DFT results

1. Pm-3m HfRu(100) on Fd-3m C(100), fit 2: r2SCAN+rVV10 shortest distance across 2.15 Å, interface dipole -1.57 eV
2. P4/mmm FeNi(100) on Aea2 Si2CN4(100): r2SCAN+rVV10 shortest distance across 1.86 Å, interface dipole -0.70 eV
3. orthorhombic perovskite BaPbO$_{3}$(121) covered by cubic Y$_{3}$Al$_{5}$O$_{12}$(110), fit 2: r2SCAN+rVV10 shortest distance across 1.78 Å
4. Fm-3m Au(110) on Fm-3m Cs2ZrCl6(110), fit 2: r2SCAN+rVV10 shortest distance across 2.64 Å, interface dipole 0.669 eV
5. cubic CdF$_{2}$(111) covered by cubic LaSb(100): r2SCAN+rVV10 shortest distance across 2.36 Å, interface dipole -0.863 eV
6. Pbcn W2C(111) on P21/c ZrO2(111): r2SCAN+rVV10 shortest distance across 2.05 Å, interface dipole 0.696 eV
7. trigonal Se(10$\bar{1}$0) covered by cubic TiN(100): r2SCAN+rVV10 shortest distance across 2.61 Å, interface dipole -1.66 eV
8. tetragonal SrWO$_{4}$(112) covered by hexagonal Sc$_{5}$Ge$_{3}$(0001): r2SCAN+rVV10 shortest distance across 1.99 Å, interface dipole -0.73 eV
9. sillenite-type Bi$_{12}$SiO$_{20}$(100) covered by trigonal SiO$_{2}$(01$\bar{1}$1): r2SCAN+rVV10 shortest distance across 1.62 Å
10. rhombohedral Bi$_{2}$Te$_{3}$(0001) covered by α-Co$_{2}$Si(101): r2SCAN+rVV10 shortest distance across 2.42 Å
11. orthorhombic SrSi$_{6}$N$_{8}$(010) covered by trigonal SiO$_{2}$(10$\bar{1}$0): r2SCAN+rVV10 shortest distance across 1.64 Å
12. P4/mmm PdHg(101) on Fddd Ag2SO4(001): r2SCAN+rVV10 shortest distance across 2.32 Å, interface dipole -0.74 eV
13. cubic MgAl$_{2}$O$_{4}$(110) covered by face-centered cubic Al(110): r2SCAN+rVV10 shortest distance across 1.75 Å, interface dipole 0.62 eV
14. α-GaF$_{3}$(10$\bar{1}$1) covered by hexagonal Ti(0001): r2SCAN+rVV10 shortest distance across 2.01 Å, interface dipole -0.919 eV
15. Fd-3m C(111) on P63/mmc BN(0001): r2SCAN+rVV10 shortest distance across 1.92 Å
16. tetragonal BaSrTi$_{2}$O$_{6}$(100) [perovskite (110)] covered by cubic ZrRu(110): r2SCAN+rVV10 shortest distance across 2.01 Å, interface dipole 0.50 eV
17. rhombohedral YOF(0001) covered by oP$_{10}$-CrB$_{4}$(100): r2SCAN+rVV10 shortest distance across 2.00 Å, interface dipole 0.94 eV
18. orthorhombic V$_{2}$MoO$_{8}$(010) covered by face-centered cubic Al(110): r2SCAN+rVV10 shortest distance across 1.87 Å, interface dipole -1.83 eV
19. hexagonal Si$_{3}$N$_{4}$(10$\bar{1}$0) covered by GdFeO3-type SrRuO$_{3}$(100): r2SCAN+rVV10 shortest distance across 1.42 Å, interface dipole -1.18 eV
20. tetragonal Sr$_{3}$Ti$_{2}$O$_{7}$(001) covered by α-Tl(10$\bar{1}$0): r2SCAN+rVV10 shortest distance across 2.61 Å, interface dipole 1.55 eV
21. tetragonal NbP(001) covered by face-centered cubic Pt(111): r2SCAN+rVV10 shortest distance across 2.58 Å
22. tetragonal ZnSiAs$_{2}$(110) covered by H-phase Ti$_{2}$AlN(0001): r2SCAN+rVV10 shortest distance across 2.48 Å, interface dipole 0.449 eV
23. hexagonal Si$_{3}$N$_{4}$(10$\bar{1}$0) covered by cubic LuPd(110): r2SCAN+rVV10 shortest distance across 2.17 Å, interface dipole -2.26 eV
24. tetragonal KN$_{3}$(001) covered by cubic NdSe(100): r2SCAN+rVV10 shortest distance across 2.73 Å, interface dipole 0.146 eV
25. P21/m ZrTe3(10-1) on P63cm YInO3(11-20): r2SCAN+rVV10 shortest distance across 2.01 Å, interface dipole 0.56 eV
26. rhombohedral MgCN$_{2}$(11$\bar{2}$0) covered by cubic NiAl(110): r2SCAN+rVV10 shortest distance across 2.06 Å, interface dipole 1.21 eV
27. Fm-3m Au(100) on 4H SiC(10-10): r2SCAN+rVV10 shortest distance across 2.13 Å, interface dipole 0.0136 eV
28. P42/mnm MoO2(101) on R-3m Bi2Te2S(0001): r2SCAN+rVV10 shortest distance across 2.83 Å, interface dipole -0.701 eV
29. orthorhombic AlGaN$_{2}$(100) [wurtzite (11-20)] covered by C49 HfGe$_{2}$(010): r2SCAN+rVV10 shortest distance across 2.13 Å, interface dipole 0.72 eV
30. ilmenite-type CaSnO$_{3}$(10$\bar{1}$4) covered by cubic Ba$_{3}$SnO(100): r2SCAN+rVV10 shortest distance across 2.40 Å, interface dipole -0.824 eV
31. SiO$_{2}$(101) (P4$_{1}$2$_{1}$2) covered by monoclinic Ni$_{3}$Sn$_{4}$(100): r2SCAN+rVV10 shortest distance across 1.95 Å
32. hexagonal ScAl$_{3}$C$_{3}$(0001) covered by cubic NiAl(111): r2SCAN+rVV10 shortest distance across 1.92 Å, interface dipole 2.38 eV